Computed values

When MnP₄O₁₁ (space group #67) is calculated with r2SCAN+U+rVV10 (remark: the magnetic order is undecided), the site magnetic moment (max.) is 4.23 Bohr magnetons, the μ_0M is 0.24 T and the energy change from FM to the most stable non-FM ordering is 0.0 meV per magnetic atom.

We ran LDA on PdMnTe (space group #160) (remark: doubtful: it includes the strain energy of another functional's geometry) and found that its formation energy per atom is 0.03 eV atom⁻¹.

We ran PBEsol on LiAuH2S2 (space group Pm) and found that its hole eff. mass (directional harmonic avg.) is 0.324 m₀.

When GeSi2N4 (space group P-3m1) is calculated with r2SCAN, the magnetic moment is 0.00 μB/atom.

When a neutral vacancy on the platinum sublattice (site 2 of 4) in BiPt₉Hf₂ (space group #123) (supercell size: 24 atoms) is calculated with r2SCAN, the average outward displacement of the defect's nearest neighbors is -0.031 Å and the displacement d_max of the most displaced host atom is 0.057 Å.

When VTi₄HfN₆ (space group #156) is calculated with PET-OMat-S (machine-learned potential), the c44 is 174.6 GPa, the ν_H is 0.261, the isotropic aggregate V_P is 8.036 km s⁻¹, the polycrystalline shear wave velocity is 4.569 km s⁻¹ and the Debye temperature from elastic constants is 705.9 K.

We ran r2SCAN+rVV10 shifted to the HSE06 gap on C₂₀H₃₂Cl₉In₃P₄ (space group #1) and found that its refractive index n (λ → ∞) is 1.74, its electronic part of the relative permittivity (ε_el) is 3.03, its refractive index at 589 nm is 1.78, its birefringence in the long-wavelength limit is 0.119, its birefringence Δn at 589 nm is 0.135 and its Abbe value is 27.

When ordered Mg₀.₂₅Cd₀.₅Zn₀.₂₅Se (space group #82) (T/K = 300) is calculated with r2SCAN+rVV10, the κ_L along a in a single 100 nm grain is 2.5 W/m·K, the b-axis κ_ph within one 100 nm crystallite is 2.5 W/m·K and the intragranular κ_lat along the c axis (grain size 100 nm) is 2.2 W/m·K.

When V₆SbP (space group #93) is calculated with PBEsol+DMFT at 600 K with a fixed double counting, paramagnetic, the DMFT bandgap E_g in the PM phase is 0.0 eV, the DMFT mass enhancement is 1.30, the DMFT electronic specific heat coefficient per formula unit is 22.2 mJ/(mol K²), the max. local √⟨m_z²⟩ (DMFT) is 1.95 Bohr magnetons and the largest PM-state long-lived site magnetic moment along one axis calculated with DMFT is 0.30 Bohr magnetons.

We ran r2SCAN+rVV10 on bismuth incorporated on the selenium sublattice (site 6 of 6) in InSe₃ (space group #1) (Bi doping level: 2.78%) and found that its total spin moment m_s of the cell is 1 Bohr magnetons and its largest local spin magnetic moment μ_spin is 0.313 Bohr magnetons.

When InAgSc (space group #187) is calculated with r2SCAN, the V_zz(In) is 14.7 ×10²¹ V/m², the (V_xx − V_yy)/V_zz at the In site is 0.00, the magnitude of e²qQ/h at the In site is 275 MHz and the highest nuclear quadrupole resonance frequency of indium is 45.8 MHz.

When the (001) face of Ni₃Mo (space group #59) (d_slab = 4.4 Å) is calculated with HSE06 (remark: doubtful: it includes the strain energy of another functional's geometry), the surface energy γ is 2.17 J m-2.

When Ir on BAs(110) is calculated with r2SCAN with HSE06 band edges (remark: this method failed a lab check: a barrier's change between two contacts on one III–V crystal; this method failed a lab check: a barrier's change between two nitrides or other such compounds on Si or Ge), the E_c − E_F at the interface is 1.38 eV and the E_F − E_v at the interface is 0.38 eV.

We ran r2SCAN on Ca₃Ge (space group #11) and found that its Ge 4s orbital occupancy per atom is 1.8, its occupied Ge 4s band center relative to the Fermi level is -8.01 eV, its Ge 4p orbital occupancy per atom is 4.5 and its occupied Ge 4p band center relative to the Fermi level is -1.69 eV.

We ran r2SCAN on ThCuSi (space group P-6m2) and found that its interband part of Im ε(ω) at a photon energy of 3 eV is 13 and its interband part of Im ε(ω) at a photon energy of 5 eV is 7.5.

We ran r2SCAN, initial state alone on Cu2CdSiSe4 (space group Pmn21) (element: Cu) and found that its mean initial-state Cu 2p3/2 core-level binding energy is 931.19 eV and its maximum Cu 2p3/2 BE difference between sites (initial-state estimate) is 0.00 eV.

We ran r2SCAN on AgVO2F2 (space group P21/m) and found that its V/N is 13.1 A^3/atom.

We ran r2SCAN+rVV10 with HSE06 band edges on a vacancy on the tellurium sublattice in vacancy-ordered double perovskite cesium tellurium iodide and found that its (2+/+) defect level above the top of the valence band is 0.28 eV, its (2+/+) defect level below the bottom of the conduction band is 1.50 eV, its (+/0) defect level above the top of the valence band is 0.45 eV and its (+/0) defect level below the bottom of the conduction band is 1.32 eV.

We ran r2SCAN on Ta2Mn4Al3C3 (space group C2/c) and found that its V/N is 11.9 A^3/atom.

When TlSrMg3V3O12 (space group C2/c) is calculated with r2SCAN, the bulk modulus is 103 GPa.

When Al₃RuCo₂ (space group #123) is calculated with mBEEF, the mean density of states in a window of roughly ±0.2 eV centred on E_F is 0.311 states/eV per atom.

We ran r2SCAN on ordered Ga₂.₅Al₀.₅As₂N (space group #156) and found that its mean density of states in a window of roughly ±0.4 eV centred on E_F is 0.074 states/eV per atom.

We ran HSE06+D3(BJ) on CoAsO₄ (space group #12) (under 6 GPa pressure) and found that its lowest q = 0 optical phonon frequency ν_opt (minus sign if imaginary) is 254.1 1/cm.

When La4Ni3O10 (space group Cmce) is calculated with revPBE+D3, the formation energy per atom is -2.34 eV atom⁻¹.

We ran r2SCAN+rVV10 with HSE06 band edges on F-43m SiC(110) on Fddd InOF(101) and found that its valence-band edge of SiC above that of InOF is 1.35 eV and its conduction-band edge of SiC above that of InOF is 0.43 eV.

We ran HSE06 on Mo₃Cs₂O₁₀ (space group #15) and found that its calculated E_g^dir is 5.15 eV, its volumetric mass density is 3.93 g/cm^3 and its energy relative to competing phases is -23 meV per atom.

We ran r2SCAN on Sn₂Ti₄N (space group #55) and found that its N(E_F) with SOC is 0.84 per eV per atom.

When Cr₄GaNiS₈ (space group #216) is calculated with HSE06, the calculated E_g^dir is 1.42 eV.

We ran r2SCAN+rVV10 on amorphous Si83Zr17 oxynitride with 16% N (remark: a learned potential made the glass) and found that its gravimetric density is 2.851 g/cm^3, its Young's modulus of elasticity is 89.194 GPa, its avg. CN of cations is 4.254, its average bond length d_avg is 1.741 Å and its formation energy per atom is -2.700 eV atom⁻¹.

We ran r2SCAN on La₂SiO₅ (lanthanum oxyorthosilicate) (space group #14) and found that its dominant Raman mode frequency is 321 1/cm, its strongest Raman peak area as % of total spectral area is 10, its Raman efficiency (strongest line) is 37 ×10⁻⁹ per cm per sr, its Raman scattering efficiency dS/dΩ summed over all modes is 380 ×10⁻⁹ per cm per sr and its average electronic permittivity ε_el is 3.63.

We ran r2SCAN on the (311) surface of Cu23Sn6 (space group Fm-3m) and found that its surface energy γ is 1.20 J m-2.

When Na₆Cl₅F (space group #12) is calculated with r2SCAN, the electron DOS mass m_de is 0.44 m₀, the electron effective density of states (Nc) at 300 K is 7.4e+18 cm^-3, the energy separation to the next conduction band is 2.21 eV, the effective mass (holes) is 3.5 m₀, the hole DOS mass m_dh is 5.3 m₀ and the valence-band effective DOS at 300 K is 3.1e+20 cm^-3.